Simulation summary

Calculations on the (001) surface of SrRhPt (Imma) (ending in half a plane of Rh over Sr) with DFT-r2SCAN yield a surface energy per unit area of 1.41 J/m^2.

Calculations on hole carriers in Bi3O2S3 (#139) with HSE06 with spin–orbit coupling yield a Seebeck coefficient α for a doping density of 1e+18/cm³ at 900 K of -160 μV K⁻¹, a Seebeck coefficient α for a doping density of 1e+19/cm³ at 900 K of -103 μV K⁻¹, a Seebeck coefficient α for a doping density of 1e+20/cm³ at 900 K of 254 μV K⁻¹ and a Seebeck coefficient α for a doping density of 1e+21/cm³ at 900 K of 138 μV K⁻¹.

Calculations on KSbTeO6 (#149) with DFT-r2SCAN yield a band gap Eg neglecting spin-orbit coupling (r2SCAN) of 3.50 eV.

Calculations on C5H7ClN2NiO4 (#33) with r2SCAN+rVV10 yield a VB effective density of states at room temperature of 3.3e+20 cm^-3, an energy separation to the next valence band of the same spin of 0.03 eV and a separation of the valence-band edges of the two spin channels of 0.13 eV.